AlThSbO6 [P312]; perturbation theory (r²SCAN); clamped-ion permittivity ε∞ used for AMSET transport calculations 3.7
stillwellite-type BaBAsO₅; perturbation theory (r²SCAN); clamped-ion permittivity ε∞ used for AMSET transport calculations 2.9
CuZnAuSiTe₄ [I4̄], temperature: 600, bands: hse06, carriers: holes, doping: 19; perturbation theory (r²SCAN); clamped-ion permittivity ε∞ used for AMSET transport calculations 12.5
PbSn₃Se₄ [P2₁/m]; perturbation theory (r²SCAN); clamped-ion permittivity ε∞ used for AMSET transport calculations 15.0
CsSb₂S₄ [P1̄]; perturbation theory (r²SCAN); clamped-ion permittivity ε∞ used for AMSET transport calculations 6.9
Cu₂InGaO₄ [P3̄m1]; perturbation theory (r²SCAN); clamped-ion permittivity ε∞ used for AMSET transport calculations 5.2
NaSn3P3 [Pmc21], temperature: 300, bands: hse06, carriers: holes, doping: 19; perturbation theory (r²SCAN); clamped-ion permittivity ε∞ used for AMSET transport calculations 9.2
AgCu₃O₂ [R3̄m], temperature: 900, bands: hse06, carriers: holes, doping: 19; perturbation theory (r²SCAN+U); clamped-ion permittivity ε∞ used for AMSET transport calculations 6.9